compound	symmetry	case	theory	result
Nb8Pd	No. 69	-	HSE06	density of states within about 0.2 eV of the Fermi energy 0.783 states/eV per atom
LaAgSi	I41md	+2.4% biaxial strain in the (001) plane	r²SCAN	density of states within about 0.2 eV of the Fermi energy 0.670 states/eV per atom; total energy per atom referenced to zero strain 9.783 meV atom⁻¹; average in-plane normal stress (+ tensile, − compressive) 2.666 GPa
Ti2Pd3	Cmcm	-	vdW-DF3-opt1	density of states within about 0.2 eV of the Fermi energy 0.826 states/eV per atom
LaCuSe	P4/nmm	on the lattice of LaAuSe	HSE06	density of states within about 0.2 eV of the Fermi energy 0.113 states/eV per atom